Calculated properties

r2SCAN meta-GGA predicts that Sc2Y2BaLi2Te6 [#166] has a net magnetic moment of 0.00 μB/formula unit. r2SCAN meta-GGA predicts that Ba3SiO3 [#125] has a net magnetic moment of 0.00 μB/formula unit. r2SCAN meta-GGA predicts that Co4FePr [#65] (remark: 4f moments left out) has a net magnetic moment of 8.95 μB/formula unit. r2SCANh gives SrCN2 [#58] a net magnetic moment of 0.00 μB/formula unit. r2SCAN meta-GGA gives Pb2FeKO6 [#146] (remark: not the ground state) a net magnetic moment of 3.00 μB/formula unit. r2SCAN meta-GGA predicts that Mo6Mg3Rb2O16 [#164] has a net magnetic moment of 0.00 μB/formula unit. r2SCAN meta-GGA gives Bi5Ni3K [#183] a net magnetic moment of 0.00 μB/formula unit. r2SCAN+rVV10 predicts that Al3InN4 [#121] has a net magnetic moment of 0.00 μB/formula unit. r2SCAN+U predicts that VOsLi2O6 [#146] has a net magnetic moment of 0.00 μB/formula unit. GGA-PBEsol gives NaFeO3 [R-3] a net magnetic moment of 0.00 μB/formula unit. HSE06 hybrid DFT gives CoBaO2 [#67] a net magnetic moment of 0.00 μB/formula unit. r2SCAN meta-GGA predicts that PdScB [#216] has a net magnetic moment of 0.37 μB/formula unit.